PET-OMat, harmonic, on a structure that the potential relaxed and DFT didn't run on LaHfFe2 (P2/m) finished: MLIP ratio of the top to the bottom of the first phonon gap (1 if gapless) = 1, zero-point energy from a machine-learned potential = 26.4 meV atom⁻¹, vibrational entropy at 298 K by a learned potential = 155.2 J/(mol K)